First-principles data

Task: estimate the HSE06+D3 result for trigonal Pb2Cu2Ge3O9 (No. 143).
Answer: magnetic moment 0.00 μB/formula unit

Task: estimate the r2SCAN-L result for Ag2FeBr4 (Cmmm) (remark: another spin order may be lower).
Answer: total spin moment 4.00 μB/formula unit

Q: What does r2SCAN meta-GGA give for fluoroperovskite CsCaF3?
A: The net magnetic moment is 0.00 μB per formula unit.

Q: What does r2SCAN meta-GGA give for tetragonal Mn7Hg2Al10 intermetallic (No. 129)?
A: The total spin moment is 0.00 μB per formula unit.